Simulation summary

Compound	Symmetry	Functional	Resistivity times mean free path along worst axis [×10⁻¹⁶ Ω m²]
Sr₂ScPt₄Ge₃	P4̄m2, No. 115	r²SCAN	36.3
Ag₅As	Cm, No. 8	r²SCAN	21.7
Sc₂AsTe	P6₃/mmc, No. 194	r²SCAN	143
Y3Pd	Cmcm	r²SCAN	88.1
MgAg₆Ga₈	R3̄, No. 148	r²SCAN	20.8
CaAu4Ga2Al	R-3m	r²SCAN	36.2
V₂CoGa	P4/mmm, No. 123	r²SCAN	12.5
CaMoRuP2	I-4m2	r²SCAN	57.9